DFT results

VO3 (C2/m) / r²SCAN+rVV10 / total magnetic moment 0.00 μB per formula unit
WCl₂F₃ (No. 8) / r²SCAN+U+rVV10 / total spin moment 0.00 μB per formula unit
HoIr (Pm-3m) / r²SCANh (remark: in its own antiferromagnetic order; 4f moments left out) / magnetic moment per formula unit 0.00 μB
ZrUC₂ (No. 166) / DFT (r2SCAN) / total magnetic moment per formula unit 0.00 μB